First-principles data

Calculations on Ga2InTe3 (space group C2/m, No. 12) (temperature: 900, bands: hse06, doping: 19) with Boltzmann transport with scattering in proportion to the density of states (r2SCAN's bands fitted to HSE06's, with spin-orbit coupling) yield a Seebeck coefficient with 10¹⁹ electrons per cm³ at 900 K, with scattering in proportion to the density of states of -335 μV/K and a Seebeck coefficient with 10¹⁹ holes per cm³ at 900 K, with scattering in proportion to the density of states of 389 μV/K.